Calculated properties

[r2SCAN+rVV10] P63/mmc WS2(0001) on F-43m GaSb(111)A: work of interfacial separation = 0.327 J/m², shortest nearest-neighbour distance across the interface = 3.30 Å, interfacial dipole energy = 0.377 eV
[r2SCAN+rVV10] CaMg2Sb2 (0001) on top of Cs2GeF6 (111): work of interfacial separation = 0.230 J/m², shortest nearest-neighbour distance across the interface = 2.14 Å, interfacial dipole energy = 1.58 eV
[r2SCAN+rVV10] HfS3 (001) on top of SiS2 (110): work of interfacial separation = 0.175 J/m², shortest nearest-neighbour distance across the interface = 3.39 Å, interfacial dipole energy = -0.0215 eV
[r2SCAN+rVV10] PrPt2 (111) on top of CoPt (101): work of interfacial separation = 3.37 J/m², shortest nearest-neighbour distance across the interface = 2.61 Å, ΔΦ (PrPt2 relative to CoPt) = -1.02 eV
[r2SCAN+rVV10] HfC (100) on top of Nd2O2Te (103) (remark: this method failed a lab check: work of separation): work of interfacial separation = 1.15 J/m²
[r2SCAN+rVV10] C2/m Al2O3(100) on R-3m Sr2NI(0001): work of interfacial separation = 0.17 J/m², shortest nearest-neighbour distance across the interface = 3.45 Å, interfacial dipole energy = 0.23 eV
[r2SCAN+rVV10] Sn-terminated Ti2SnC (0001) covered by Sb (0001): work of separation (WoS) = 0.64 J/m², angle of contact = 0 °, interfacial separation = 2.90 Å
[r2SCAN+rVV10] Ba2MgWO6 (110) on top of BeTe (110): work of interfacial separation = 0.82 J/m², shortest nearest-neighbour distance across the interface = 1.55 Å, interfacial dipole energy = -1.79 eV
[r2SCAN+rVV10] CuPd(110) on Al2O3(100) (β-gallia structure) (remark: this method failed a lab check: a work of adhesion's change between two substrates): work of separation (WoS) = 0.79 J/m², work of adhesion (capped at twice the metal surface energy) = 0.79 J/m², angle of contact = 126 °
[r2SCAN+rVV10] Pm-3m CoAl(111) on R-3m YOF(0001) (remark: this method failed a lab check: work of separation): work of interfacial separation = 1.12 J/m²
[r2SCAN+rVV10] FeP2 (010) on top of GaAs (110), lattice match 2: work of interfacial separation = 1.12 J/m², shortest nearest-neighbour distance across the interface = 2.30 Å, interfacial dipole energy = 0.250 eV
[r2SCAN+rVV10] Ni2In3 (10-10) on top of NbSe2 (0001): work of interfacial separation = 1.17 J/m², shortest nearest-neighbour distance across the interface = 2.36 Å, ΔΦ (Ni2In3 relative to NbSe2) = -1.48 eV
[r2SCAN+rVV10] P63/mmc Be(0001) on Fddd TiSi2(001): work of interfacial separation = 2.80 J/m², shortest nearest-neighbour distance across the interface = 2.20 Å, ΔΦ (Be relative to TiSi2) = 1.68 eV
[r2SCAN+rVV10] Ca4As2O (001) on top of AlSb (110): work of interfacial separation = 0.486 J/m², shortest nearest-neighbour distance across the interface = 2.70 Å, interfacial dipole energy = -1.58 eV
[r2SCAN+rVV10] Sn (110) on top of NbSi2 (0001): work of interfacial separation = 2.08 J/m², shortest nearest-neighbour distance across the interface = 2.68 Å, ΔΦ (Sn relative to NbSi2) = 0.442 eV
[r2SCAN+rVV10] Ti2N (110) covered by Tl (0001): work of separation (WoS) = 2.14 J/m², work of adhesion (capped at twice the metal surface energy) = 0.94 J/m², angle of contact = 0 °, interfacial separation = 1.66 Å
[r2SCAN+rVV10] Y6WO12 (10-11) on top of Y2SiO5 (20-1): work of interfacial separation = 1.85 J/m², shortest nearest-neighbour distance across the interface = 2.17 Å, interfacial dipole energy = -1.91 eV
[r2SCAN+rVV10] TaSb2 (001) on top of Gd2Sn2O7 (110) (remark: this method failed a lab check: work of separation): work of interfacial separation = 2.17 J/m²
[r2SCAN+rVV10] Pm-3m AuZn(100) on Pbcm PbO(100) (remark: this method failed a lab check: work of separation): work of interfacial separation = 0.66 J/m²
[r2SCAN+rVV10] Ti4O5 (001) on top of BaSnO3 (100) (remark: this method failed a lab check: work of separation): work of interfacial separation = 2.72 J/m²
[r2SCAN+rVV10] ZrSe3 (001) on top of Sb2Te3 (0001): work of interfacial separation = 0.306 J/m², shortest nearest-neighbour distance across the interface = 3.79 Å, interfacial dipole energy = 0.104 eV
[r2SCAN+rVV10] MgF2 (110) covered by Rh (001) (remark: this method failed a lab check: a work of adhesion's change between two substrates): work of separation (WoS) = 0.71 J/m², work of adhesion (capped at twice the metal surface energy) = 0.71 J/m², angle of contact = 140 °
[r2SCAN+rVV10] ScB2 (10−11) covered by Al3Sc (111): work of separation (WoS) = 2.44 J/m², work of adhesion (capped at twice the metal surface energy) = 2.44 J/m², angle of contact = 51 °, interfacial separation = 2.04 Å
[r2SCAN+rVV10] Au(111) on Ti-ended Ti2SC(0001) (211 MAX structure): work of separation (WoS) = 4.02 J/m², work of adhesion (capped at twice the metal surface energy) = 2.45 J/m², angle of contact = 0 °, interfacial separation = 2.35 Å